LuCo2Ge2 in Fmmm by HSE06 hybrid DFT → average volume per atom 15.0 A^3/atom
CuZnHf₂ in P4/mmm by rMS-RPBEl → average volume per atom 17.2 A^3/atom
Sn₅SSe₄ in C2/m by HSE06 hybrid DFT → average volume per atom 26.6 A^3/atom
Al₄Cu₂Rh₃ in I4/mmm by revTPSS → average volume per atom 12.8 A^3/atom